| Compound | Symmetry | Case | Method | Remark | Result |
|---|---|---|---|---|---|
| orthorhombic Cu3CoSc4 | Pmm2 | - | PET-OMat-S (machine-learned potential) | - | V/N 17.3 A^3/atom |
| monoclinic Mo6CuTe6 | C2/m | - | r2SCAN+rVV10 | - | (ρλ)_max (worst transport axis) 147 ×10⁻¹⁶ Ω m² |
| hexagonal InRhGe | P-62m | - | r2SCAN | - | mean atoms-in-molecules (AIM) charge on Rh -0.79 e; mean atoms-in-molecules (AIM) charge on In 0.70 e; mean atoms-in-molecules (AIM) charge on Ge 0.08 e |
| Y4GaSbS9 | Aea2 | - | r2SCAN | - | me* (DOS) 3.8 m₀; conduction band effective density of states Nc at 300 K 1.8e+20 cm⁻³; energy separation between the two lowest conduction bands 0.00 eV; hole mass 2.8 m₀; mh* (DOS) 5.1 m₀; effective density of states in the valence band at 300 K 2.9e+20 cm⁻³ |
| monoclinic CuBSeS | Cc | (20-1) surface, Se-terminated, with B beneath, from the bulk band edges | r2SCAN | - | E_vac − E_CBM 3.31 eV |
| RbNa2PuF6 | R3 | - | r2SCAN | - | minimum Na–F interatomic distance 2.23 Å; minimum Pu–F interatomic distance 2.29 Å; minimum Rb–F interatomic distance 2.73 Å |
| orthorhombic Pt3Sc2Si2 | Pbam | (201) surface, Si-terminated, with Sc beneath | r2SCAN | - | work function 4.38 eV |
| orthorhombic SbAsOS2 | Cmc2_1 | - | BEEF-vdW | doubtful: it relaxed to a cell whose proportions differ from the given one's by over 8% | average electron effective mass 0.37 m₀ |
| Y2Co3Si5 | Ibam | - | r2SCAN | - | V/N 14.7 A^3/atom |
| monoclinic FeMn3Nb2 | C2 | - | r2SCAN | - | (ρλ)_max (worst transport axis) 30.2 ×10⁻¹⁶ Ω m² |
| Au2HgSiS2Se2 | C2 | - | vdW-DF2 | - | minimum optical phonon frequency ω_min at the Γ point (imaginary modes negative) 38.13 1/cm |
| InF3 | R-3c | Zn on In's site | r2SCAN with HSE06 band edges | further charges may be stable | zero-phonon energy for electron capture at a centre of charge 0 2.99 eV; lattice relaxation energy for electron capture by the 0 charge state 1.40 eV; mean phonon energy ħω for electron capture at q = 0 65 meV; lower-bound Huang-Rhys factor for capture of an electron by the defect with charge 0 21.5; classical electron capture barrier for charge state 0 0.45 eV; vertical emission energy for radiative electron capture by the 0 state 1.59 eV |